Simulation summary

| Crystal | Space group | Theory | Result |
|---|---|---|---|
| KEuPSe₄ | P2₁/m, #11 | r2SCAN+rVV10 | gap slope with pressure -22.5 meV/GPa; calculated gap slope with log volume 0.47 eV; calculated least direct gap slope with log volume 0.46 eV; log moment slope with log volume 0.01; hydrostatic bulk modulus 20.7 GPa |
| CoSeO₃·H₂O | P2₁/c, #14 | r2SCAN+U+rVV10 | gap slope with pressure -27.2 meV/GPa; calculated gap slope with log volume 0.77 eV; log moment slope with log volume 0.03; hydrostatic bulk modulus 28.4 GPa |
| dicesium trisulfide | Cmc2₁, #36 | r2SCAN+rVV10 | gap slope with pressure 5.2 meV/GPa; calculated gap slope with log volume -0.08 eV; calculated least direct gap slope with log volume -0.14 eV; hydrostatic bulk modulus 15.3 GPa |
| In₂P₂O₇ | P2₁/c, #14 | r2SCAN | gap slope with pressure -53.9 meV/GPa; calculated gap slope with log volume 2.71 eV; calculated least direct gap slope with log volume 2.69 eV; hydrostatic bulk modulus 50.3 GPa |
| Zn₄(P₂S₆)₃ | C2/m, #12 | r2SCAN+rVV10 | gap slope with pressure -69.5 meV/GPa; calculated gap slope with log volume 1.25 eV; calculated least direct gap slope with log volume 1.13 eV; hydrostatic bulk modulus 17.9 GPa |
| marcasite-type osmium diphosphide | - | r2SCAN | gap slope with pressure 6.5 meV/GPa; calculated gap slope with log volume -1.43 eV; hydrostatic bulk modulus 220 GPa |
| magnesium dinitrate | Pa3̄, #205 | r2SCAN | gap slope with pressure 27.4 meV/GPa; calculated gap slope with log volume -1.17 eV; calculated least direct gap slope with log volume -1.19 eV; hydrostatic bulk modulus 42.6 GPa |
| Na₃LiTeO₅ | P1̄, #2 | r2SCAN | gap slope with pressure 50.3 meV/GPa; calculated gap slope with log volume -2.93 eV; hydrostatic bulk modulus 58.2 GPa |